Simulation summary

IrLi₂F₆ (P4₂/mnm)
functional: r2SCAN
hole mass (in the ab plane): 5.6 m_e